Calculated properties

## La0.5Y0.5LuO3/YLuO3 on LaInO3(001)
a dielectric-dependent hybrid + spin-orbit coupling results
remark: this method failed a lab check: barrier for electrons
conduction band offset ΔE_c (positive if lower in the first layer): -0.221 eV

## Ge/Al0.6875Ga0.3125P0.8125Sb0.1875 on Ge(110)
HSE06 + spin-orbit coupling results
remark: this method failed a lab check: barrier for electrons
conduction band offset ΔE_c (positive if lower in the first layer): -0.049 eV

## interface of PbHfO3 with YScO3, pseudomorphic on PrScO3(001)
a dielectric-dependent hybrid + spin-orbit coupling results
remark: this method failed a lab check: barrier for electrons
conduction band offset ΔE_c (positive if lower in the first layer): 2.146 eV

## interface of AlP with ZnS1−xSex (x = 0.0625), pseudomorphic on AlP(110)
HSE06 + spin-orbit coupling results
remark: this method failed a lab check: barrier for electrons
conduction band offset ΔE_c (positive if lower in the first layer): 0.311 eV

## interface of ZnxCd1−xTe (x = 0.25) with MgTe, pseudomorphic on MgTe(110)
HSE06 + spin-orbit coupling results
conduction band offset ΔE_c (positive if lower in the first layer): 0.935 eV
valence band offset ΔE_v (positive if lower in the second layer): 0.739 eV
computed E_g(first layer): 1.33 eV
computed E_g(second layer): 3.01 eV

## interface of Si1−xGex (x = 0.09375) with Si1−xGex (x = 0.3125), pseudomorphic on Si(110)
HSE06 + spin-orbit coupling results
conduction band offset ΔE_c (positive if lower in the first layer): 0.043 eV
valence band offset ΔE_v (positive if lower in the second layer): -0.235 eV
computed E_g(first layer): 1.039 eV
computed E_g(second layer): 0.848 eV

## interface of GaAs1−xSbx (x = 0.625) with Al0.375Ga0.625As0.4375Sb0.5625, pseudomorphic on GaSb(001)
HSE06 + spin-orbit coupling results
conduction band offset ΔE_c (positive if lower in the first layer): 0.334 eV
valence band offset ΔE_v (positive if lower in the second layer): 0.210 eV
computed E_g(first layer): 0.254 eV
computed E_g(second layer): 0.797 eV

## interface of AlSb with AlxGa1−xSb (x = 0.375), pseudomorphic on GaSb(110)
HSE06 + spin-orbit coupling results
conduction band offset ΔE_c (positive if lower in the first layer): -0.119 eV
valence band offset ΔE_v (positive if lower in the second layer): -0.266 eV
computed E_g(first layer): 1.433 eV
computed E_g(second layer): 1.047 eV

## interface of Si0.78125Ge0.1875Sn0.03125 with Si1−xGex (x = 0.9375), pseudomorphic on Si(001)
HSE06 + spin-orbit coupling results
conduction band offset ΔE_c (positive if lower in the first layer): 0.308 eV
valence band offset ΔE_v (positive if lower in the second layer): -0.653 eV
computed E_g(first layer): 0.843 eV
computed E_g(second layer): 0.498 eV

## In0.875Ga0.125As0.4375P0.5625/In0.3125Al0.6875As on InP(001)
HSE06 + spin-orbit coupling results
conduction band offset ΔE_c (positive if lower in the first layer): 0.693 eV
valence band offset ΔE_v (positive if lower in the second layer): 0.0769 eV
computed E_g(first layer): 0.939 eV
computed E_g(second layer): 1.71 eV

## interface of In0.625Ga0.375As0.5P0.5 with AlAs1−xPx (x = 0.875), pseudomorphic on GaAs(001)
HSE06 + spin-orbit coupling results
conduction band offset ΔE_c (positive if lower in the first layer): -0.065 eV
valence band offset ΔE_v (positive if lower in the second layer): 0.779 eV
computed E_g(first layer): 1.150 eV
computed E_g(second layer): 1.864 eV

## Zn0.9375Mg0.0625Te/MgS0.4375Te0.5625 on InP(001)
HSE06 + spin-orbit coupling results
conduction band offset ΔE_c (positive if lower in the first layer): -0.182 eV
valence band offset ΔE_v (positive if lower in the second layer): 0.815 eV
computed E_g(first layer): 2.009 eV
computed E_g(second layer): 2.641 eV

## In0.375Al0.625Sb/In0.875Al0.125Sb on InAs0.1875Sb0.8125(110)
HSE06 + spin-orbit coupling results
conduction band offset ΔE_c (positive if lower in the first layer): -0.350 eV
valence band offset ΔE_v (positive if lower in the second layer): -0.161 eV
computed E_g(first layer): 0.840 eV
computed E_g(second layer): 0.329 eV

## interface of AlAs1−xSbx (x = 0.5625) with GaAs1−xSbx (x = 0.5625), pseudomorphic on InP(001)
HSE06 + spin-orbit coupling results
conduction band offset ΔE_c (positive if lower in the first layer): -0.333 eV
valence band offset ΔE_v (positive if lower in the second layer): -0.454 eV
computed E_g(first layer): 1.480 eV
computed E_g(second layer): 0.693 eV

## interface of BaZrxTi1−xO3 (x = 0.25) with BaxPb1−xSnO3 (x = 0.5), pseudomorphic on BaSnO3(001)
a dielectric-dependent hybrid + spin-orbit coupling results
remark: this method failed a lab check: barrier for electrons
conduction band offset ΔE_c (positive if lower in the first layer): -0.400 eV

## interface of β-(AlxGa1−x)2O3 (x = 0.125) with β-Al1.25In0.5Ga0.25O3, pseudomorphic on β-Al1.25In0.5Ga0.25O3(010)
a dielectric-dependent hybrid + spin-orbit coupling results
conduction band offset ΔE_c (positive if lower in the first layer): 0.205 eV
computed E_g(first layer): 5.20 eV
computed E_g(second layer): 5.59 eV